When PtCo4Ni3 [P3m1, No. 156] is calculated with PBEsol+DMFT, the electronic specific heat coefficient is 111.84 mJ/(mol K²). We ran PBEsol+DMFT on TiCo4Cu3 [I4/mmm, No. 139] (at 9 GPa) and found that its electronic specific heat coefficient is 85.60 mJ/(mol K²).